First-principles data

tetragonal SrCu₂O₂ (space group I4₁/amd, No. 141)
functional: PBEsol
cell volume: 286.6 Å³
number of atoms in the cell: 20

orthorhombic La₃Ni (space group Pnma, No. 62)
functional: PBEsol
cell volume: 452.5 Å³
number of formula units Z: 4